DFT results

Within r2SCAN with HSE06 band edges, Mg on Ca's site in Ca3(PO4)2 (R-3m) (site 3a at 0 0 0) is found to have an emission width at 300 K (hole capture at charge -4) of 0.77 eV.

Within r²SCAN, orthorhombic SiO2 (Cmc21) is found to have a distance to the next valence band of 0.00 eV.

Within HSE, trigonal In6N4PAs (P3m1) (remark: doubtful: it includes the strain energy of another functional's geometry) is found to have a formation energy of 0.1 eV/atom.

Within GGA-PBEsol, tetragonal Pd3Cu (I4/mmm) is found to have a volume of 14 Å³/atom.

Within r²SCAN, tetragonal Li6WN4 (P42/nmc) is found to have a band gap's slope at 300 K (by vibrations at a fixed lattice) of -0.41 meV/K, a band gap's zero point shift (by vibrations at a fixed lattice) of -421 meV and a band gap's shift at 300 K (by vibrations at a fixed lattice) of -474 meV.

triclinic Sr2FeN2 (P-1) was studied in r²SCAN, where its elastic constant (C11) equals 115 GPa, its elastic constant (C12) equals 48.8 GPa, its elastic constant (C13) equals 52.9 GPa, its elastic constant (C22) equals 129 GPa, its elastic constant (C23) equals 41.6 GPa and its elastic constant (C33) equals 135 GPa.

trigonal ordered Cs0.5Na0.5AgPo (P-3m1) was studied in r2SCAN+rVV10, where its volume equals 32 Å³/atom.

Within HSE, Heusler MnPd2In (under biaxial strain of +2% in the (001) plane) is found to have a calculated band gap of 0.0 eV.

Within r²SCAN, cubic SrFeAl3 (Pm-3m) is found to have a unscreened plasma energy of free electrons of 1.96 eV, a lowest plasmon of 13.58 eV, a sunlight absorbed by an opaque piece of 58 %, a daylight through a 10 nm film of 23 % and a mean interband ε2 from 800 to 2500 nm of 7.8.

Within r²SCAN, K3NaCd2Bi2O (Immm) is found to have a shear modulus of 15 GPa and a Young's modulus of 38 GPa.

Within r²SCAN, orthorhombic SrBiO2Cl (Cmcm) is found to have a volume of 20 Å³/atom.

Within optB86b-vdW, rhombohedral Sr2CuGa (R3m) is found to have a volume of 32 Å³/atom.

trigonal RbCr(SeO4)2 (P-3) was studied in r²SCAN, where its mean spins with what they induce (Cr) equals 3 μB.

Within SG4, a Ge dopant on a Nb site in trigonal NbB2 (P-3m1) (1 out of 18) (remark: doubtful: it includes the strain energy of another functional's geometry) is found to have a substitution energy of 5.1 eV.

Within r²SCAN, orthorhombic La2Ni3Si (Fmmm) is found to have a mean Bader charge (La) of 1.45 e, a mean Bader charge (Ni) of -0.78 e and a mean Bader charge (Si) of -0.57 e.

tetragonal Sr2ScPd7P3 (I-4m2) was studied in r²SCAN, where its nearest neighbours (Pd–P) equals 2.36 Å, its nearest neighbours (Pd–Pd) equals 2.81 Å, its nearest neighbours (Sc–Pd) equals 2.81 Å and its nearest neighbours (Sr–P) equals 3.09 Å.

Within HSE06 with r2SCAN's spin-orbit shift, a SbI3/SnS van der Waals heterostructure is found to have a calculated lower sheet's gap of 2.126 eV and a calculated upper sheet's gap of 2.416 eV.

cubic Fe4N (110)/cubic BAs (110) was studied in r2SCAN+rVV10 (remark: this method failed a lab check: work of separation), where its work of separation equals 2.28 J/m².

Within r²SCAN, tetragonal CuAu2Zn (I4/mmm) is found to have an elastic constant (C11) of 212 GPa, an elastic constant (C12) of 80.8 GPa, an elastic constant (C13) of 146 GPa, an elastic constant (C33) of 154 GPa, an elastic constant (C44) of 61.8 GPa and an elastic constant (C66) of -0.4 GPa.

Within r²SCAN, hexagonal PdNb4Se8 (P63/mmc) is found to have a permittivity at 633 nm (ε1) of 11 and a permittivity at 633 nm (ε2) of 7.5.

Within r2SCAN+rVV10, orthorhombic Ba3ZrAs3 (Cmce) is found to have a band centre from the valence band top (filled shells, As 4p) of -2.53 eV.

Cs8HI4Br3 (R-3m) was studied in r2SCAN+rVV10, where its mean Bader basin volume (Cs) equals 42.3 Å³, its mean Bader basin volume (H) equals 29.3 Å³, its mean Bader basin volume (I) equals 63.0 Å³ and its mean Bader basin volume (Br) equals 48.4 Å³.

monoclinic BaMg3Si4O12 (C2) was studied in HSE, where its calculated least direct gap equals 6.35 eV and its calculated band gap with spin-orbit coupling equals 6.32 eV.

Within HSE06 with spin–orbit coupling, holes in Cu2WSe4 (P-42m) is found to have a Seebeck coefficient at 600 K (doping 1e+18 per cm³) of 678 μV/K, a Seebeck coefficient at 600 K (doping 1e+19 per cm³) of 480 μV/K, a Seebeck coefficient at 600 K (doping 1e+20 per cm³) of 288 μV/K and a Seebeck coefficient at 600 K (doping 1e+21 per cm³) of 122 μV/K.